Calculated properties

r2SCAN+rVV10 shifted to the HSE06 gap predicts that RbBaPuCl6 (P-31c, no. 163) has a n_o(589 nm) of 1.61 and a n_c(589 nm) of 1.58. r2SCAN+U shifted to the HSE06 gap predicts that SrBiCoRuO6 (Pc, no. 7) has a principal refractive index at 589 nm (axis inclined 50° to c) of 3.13, a n_b(589 nm) of 3.26 and an index of refraction at 16° to the a-axis for a wavelength of 589 nm of 3.30. r2SCAN+U shifted to the HSE06 gap gives RbSrUBr6 (P-31c, no. 163) a n_o(589 nm) of 1.74 and a n_c(589 nm) of 1.72. r2SCAN shifted to the HSE06 gap predicts that ScVO4 (scandium orthovanadate) (P2/c, no. 13) has a n_b(589 nm) of 2.42, a principal refractive index at 589 nm (axis inclined 8° to c) of 2.45 and a n(589 nm) nearly ⊥ bc of 2.67. r2SCAN+rVV10 shifted to the HSE06 gap gives C9H10Cl2CuN2 (P-1, no. 2) a n(589 nm, E nearly ⊥ ac) of 1.63, an index of refraction at 30° to the a-axis for a wavelength of 589 nm of 1.85 and a principal refractive index at 589 nm (axis inclined 41° to c) of 2.02. r2SCAN+rVV10 shifted to the HSE06 gap predicts that C10H13NOS (P-1, no. 2) has a refractive index at 589 nm in a direction 45° from the b axis of 1.57, a RI at 589 nm (other vibration direction at 45° to the b-axis) of 1.84 and a principal refractive index at 589 nm (axis inclined 44° to c) of 2.13. r2SCAN shifted to the HSE06 gap gives K2ZrGe2O6 (C2/m) a n_b(589 nm) of 1.87, a principal refractive index at 589 nm (axis inclined 6° to c) of 1.87 and a n(589 nm) nearly ⊥ bc of 1.89. r2SCAN shifted to the HSE06 gap predicts that Na2TbWO4(PO4) (Ibca) has a refractive index along the a axis at 589 nm of 1.71, a n_b(589 nm) of 1.75 and a n_c(589 nm) of 1.72. r2SCAN+rVV10 shifted to the HSE06 gap predicts that CsRbPb2Sb2 (P3m1, no. 156) has a n_o(589 nm) of 4.12 and a n_c(589 nm) of 2.88. r2SCAN shifted to the HSE06 gap predicts that Fr2PuF6 (P-3m1) has a n_o(589 nm) of 1.57 and a n_c(589 nm) of 1.54. r2SCAN shifted to the HSE06 gap gives HgCd2O2Cl2 (C2/m, no. 12) a n_b(589 nm) of 1.99, a 589 nm index of refraction with vibration direction nearly normal to (001) of 2.00 and an index of refraction at 9° to the a-axis for a wavelength of 589 nm of 2.13. r2SCAN+rVV10 shifted to the HSE06 gap predicts that C14H10N2NiO4S4 (P-1, no. 2) has a refractive index at 589 nm in a direction 39° from the b axis of 1.75, an index of refraction at 44° to the a-axis for a wavelength of 589 nm of 2.13 and a refractive index at 589 nm in a direction 57° from the b axis of 2.98.